DFT results

[r2SCAN+U] Na3CaFe2(PO4)3 [C2/c]: volume = 12.0 Å³ per atom
[r2SCAN+rVV10] Fdd2 silver(III) oxide (010) covered by P4₂/mnm iridium oxide (101), coincidence cell 2: shortest distance across the interface = 1.81 angstrom, interface dipole (ID) = -1.03 eV
[r2SCAN + SOC] tetragonal AgO, electrons as charge carriers (remark: The undoped crystal's own electrons and holes change the coefficient by 10 μV/K or more up to 10¹⁹ per cm³ at 300 K, up to 10²⁰ at 600 K and up to 10²¹ at 900 K, and the second set's often at heavier doping and lower temperature too. Those values hang on the gap, and on giving electrons and holes the same relaxation time. r2SCAN usually makes a gap too narrow. HSE06 gives these bands a gap of 0.89 eV): thermoelectric power (TEP) at 900 K with doping of 1e+18 per cubic centimetre = -16 μV K⁻¹, thermoelectric power (TEP) at 900 K with doping of 1e+19 per cubic centimetre = -21 μV K⁻¹, thermoelectric power (TEP) at 900 K with doping of 1e+20 per cubic centimetre = -75 μV K⁻¹, thermoelectric power (TEP) at 900 K with doping of 1e+21 per cubic centimetre = -139 μV K⁻¹
[r²SCAN] OsTe2 [Pnnm]: cv at 298 K = 0.160 J/(g K)